DFT results

C₁₀H₁₂Cl₂N₂Si (space group No. 15) was studied in r²SCAN+rVV10, where its bulk over shear modulus equals 4.60, its longitudinal sound speed equals 3.39 km/s, its transverse sound speed equals 1.39 km/s, its mean sound speed equals 1.57 km/s, its Debye temperature equals 213 K and its minimum lattice thermal conductivity equals 0.71 W/(m K). Sc₆Al₂CN (space group No. 225) (uniaxial [111] strain of +2.4%) was studied in MS1, where its density of states within about 0.2 eV of the Fermi level equals 0.328 states/eV per atom, its energy relative to the unstrained cell equals 5.550 meV/atom and its uniaxial stress, positive in tension equals 4.517 GPa. The N–vacancy pair moving on the Si sublattice in 4H-silicon carbide (1+ charge state) was studied in HSE06 (remark: In r2SCAN a form with the empty site further from the guest, or the host further rearranged, lies up to 0.9 eV below the lowest compact form; In r2SCAN the search met a form with two or more host atoms on other elements' sites, 7.3 eV under the path's top; The program warned of excitonic_instability at the lowest form or on the highest hop, so an electronic state may not be the lowest; At the highest saddle the closed shell isn't the lowest electronic state), where its migration barrier (within the (0 0 1) plane) equals 7.64 eV and its top of the highest hop in which the guest moves equals 7.64 eV. Within r²SCAN+rVV10 with HSE06 band edges, Fd-3m NdMg2(111) on F-43m BAs(111)B, fit 2 (remark: this method failed a lab check: a barrier's change between two metals on one substrate; 4f levels left out) is found to have an electron barrier of 1.22 eV and a hole barrier of 0.538 eV. Within r²SCAN+rVV10, NaBaYBr₆ (space group No. 163) is found to have a quadrupole coupling size (Ba) of 3.93 MHz, a highest NQR line (Ba) of 1.97 MHz, a field gradient Vzz (Y) of -0.29 ×10²¹ V/m², a field gradient's asymmetry (Y) of 0.00, a field gradient Vzz (Br) of 9.25 ×10²¹ V/m² and a field gradient's asymmetry (Br) of 0.64. Bi₇Ta₃O₁₈ (space group No. 1) was studied in r2SCAN (remark: signs depend on the cell's orientation), where its piezoelectric stress coefficient (e21) equals 0.55 C/m², its piezoelectric stress coefficient (e22) equals -0.55 C/m², its piezoelectric stress coefficient (e23) equals -0.33 C/m², its piezoelectric stress coefficient (e24) equals 0.28 C/m², its piezoelectric stress coefficient (e25) equals -0.27 C/m² and its piezoelectric stress coefficient (e26) equals -0.03 C/m². Within r2SCAN, MoCo₂Zn₂ (space group No. 65) is found to have a mean field temperature of 720 K and a Curie Weiss temperature of -699 K. Within r²SCAN+rVV10 shifted to the HSE06 gap, Sr(H2PO4)2 (space group P1) is found to have a refractive index at 589 nm (at 39° from b) of 1.55, a refractive index at 589 nm (at 14° from a) of 1.59 and a refractive index at 589 nm (at 51° from b) of 1.60. A vacancy of O next to interstitial H in α-Al2O3 (space group R-3c) was studied in HSE06 (remark: the atom fills the vacancy), where its binding energy (positive if they attract) (Fermi level at mid-gap) equals 3.43 eV. Within r²SCAN+U shifted to the HSE06 gap, LiTl2CoF6 (space group Immm) is found to have a direct absorption at 589 nm of 0.16 per μm and an efficiency of an ideal solar cell 0.5 μm thick by direct absorption of 17.5 %. Within r2SCAN, BaCu(SeO₄)₂ (space group No. 2) is found to have an elastic constant (C45) of 1.3 GPa, an elastic constant (C46) of -0.2 GPa and an elastic constant (C56) of -11.5 GPa. Electrons in InF3 (space group Pm-3m) was studied in HSE06+SOC, where its Seebeck coefficient at 600 K (doping 1e+18 per cm³) equals -475 μV/K, its Seebeck coefficient at 600 K (doping 1e+19 per cm³) equals -280 μV/K and its Seebeck coefficient at 600 K (doping 1e+20 per cm³) equals -110 μV/K. Within r²SCAN+rVV10, P42/mnm RuO2(100) on R-3c Ni3C(01-12) is found to have a work of separation of 2.60 J/m², a shortest distance across of 1.86 Å and a contact potential of 1.30 eV. Within r2SCAN, Bi6IrO12 (space group R-3) is found to have an energy above hull of 17 meV/atom, a cohesive energy of 4.07 eV/atom, a density of 9.44 g/cm³ and a formation energy with spin-orbit coupling of -1.036 eV/atom. Within r2SCAN, CaAu₆Sn (space group No. 2) is found to have an electrons per atom (filled shells, Au 5d) of 9.8, a band centre from the Fermi level (filled shells, Au 5d) of -4.39 eV, an electrons per atom (filled shells, Sn 5s) of 1.7, a band centre from the Fermi level (filled shells, Sn 5s) of -7.24 eV, an electrons per atom (filled shells, Sn 5p) of 2.8 and a band centre from the Fermi level (filled shells, Sn 5p) of -3.84 eV. Within r2SCAN, Au₂InGa₂ (space group No. 194) is found to have a resistivity at 300 K of a square wire 8 nm wide in r2SCAN of 21.8 μΩ cm. Within HSE12s, Ni₂AuGa (space group No. 123) (biaxial ε∥ = -1.2%, (001) plane) is found to have a lowest optical phonon at the zone centre (negative if imaginary) of 89.29 cm⁻¹. Within r2SCAN, KOH·H₂O (space group No. 14) is found to have an electron effective mass of 0.49 m_e. calcium selenite (space group No. 14) was studied in r2SCAN, where its elastic constant (C46) equals -3.7 GPa. Within r2SCAN, HfFe₂Pd₉ (space group No. 123) is found to have a field gradient Vzz (Hf) of -1.50 ×10²¹ V/m², a field gradient's asymmetry (Hf) of 0.00, a quadrupole coupling size (Hf) of 122 MHz, a highest NQR line (Hf) of 26.2 MHz, a field gradient Vzz (Fe) of 0.17 ×10²¹ V/m² and a field gradient's asymmetry (Fe) of 0.00. Within r2SCAN, Th₄PaO₁₀ (space group No. 87) is found to have a formation energy of -4.11 eV/atom. Within r2SCAN, SrCu₂S₂ (space group No. 62) is found to have an energy above hull of 12 meV/atom, a cohesive energy of 4.21 eV/atom and a density of 5.15 g/cm³. Nb₂PS₁₀ (space group No. 18) was studied in r²SCAN+rVV10, where its bulk over shear modulus equals 1.42, its longitudinal sound speed equals 3.42 km/s, its transverse sound speed equals 2.06 km/s, its mean sound speed equals 2.28 km/s, its Debye temperature equals 233 K and its minimum lattice thermal conductivity equals 0.49 W/(m K). lithium tellurate (space group No. 91) was studied in r2SCAN, where its formation energy equals -1.68 eV/atom. BaAg₂SiSe₂S₂ (space group No. 5) was studied in r²SCAN+rVV10, where its field gradient Vzz (Se) equals 21.8 ×10²¹ V/m², its field gradient's asymmetry (Se) equals 0.84, its field gradient Vzz (S) equals 9.44 ×10²¹ V/m², its field gradient's asymmetry (S) equals 0.81, its quadrupole coupling size (S) equals 15.8 MHz and its highest NQR line (S) equals 8.75 MHz. Within r2SCAN, Ba2Gd2Si4O13 (space group C2/c) is found to have a rms displacement along one axis at 298 K (Ba) of 0.087 Å, a rms displacement along one axis at 298 K (Gd) of 0.070 Å, a rms displacement along one axis at 298 K (Si) of 0.068 Å and a rms displacement along one axis at 298 K (O) of 0.089 Å. L21 TiCu₂In was studied in HSE06, where its computed band gap equals 0.00 eV. C5H13Cl3N2Zn (space group P21) was studied in DD-r²SCANH, where its computed band gap equals 8.70 eV. Within HSE06, the N-on-As or N-on-P substitutional defect at the interface of In₀.₅Ga₀.₅P on (001) GaAs (1.56×10¹⁴/cm²) is found to have an energy relative to the main interface site (in place of As, in the interior of GaAs) of 0.20 eV, an energy relative to the main interface site (in place of As, in the first atomic layer of GaAs) of 0.06 eV, an energy relative to the main interface site (in place of P, in the second atomic layer of In0.5Ga0.5P) of 0.00 eV and an energy relative to the main interface site (in place of P, in the interior of In0.5Ga0.5P) of 0.01 eV. Within r2SCAN, La2Pd5Zn5 (space group Pmmm) is found to have a width of hyperbolic range of 0.00 eV and a mean interband ε2 from 800 to 2500 nm of 34. Within PET-OMat-S (machine-learned potential), ordered ScTe₀.₅S₀.₅ (space group No. 160) (biaxial ε∥ = +2%, (112̄0) plane) is found to have a lowest optical phonon at the zone centre (negative if imaginary) of 128.4 cm⁻¹. Si2TeSe3 (space group Cm) was studied in r²SCAN+SOC, where its undoped conductivity over relaxation time (best conducting, 900 K) equals 0.00082 ×10¹⁸ per Ω m s, its undoped conductivity over relaxation time (second, 900 K) equals 0.00061 ×10¹⁸ per Ω m s and its undoped conductivity over relaxation time (third, 900 K) equals 0.00049 ×10¹⁸ per Ω m s.